Simulation summary

Calculations on 3R-AgNiO2 (R-3m) with r²SCAN yield a cell volume (hexagonal axes, Z = 3) of 135.7 Å³. Calculations on Ga4SeS3 (P6_3/mmc) with HSE06 yield a volume of the conventional unit cell of 808.0 Å³ and a number of formula units Z of 4. With r²SCAN, we obtain for CsPdH (Cmcm) a cell volume of 318.7 Å³, a number of formula units Z of 4 and a volume per atom of 26.56 Å³. Calculations on Mg2SiO4 (I-42d) with r²SCAN yield a unit cell volume of 309.8 Å³, a number of atoms in the cell of 28 and a volume per atom of 11.06 Å³.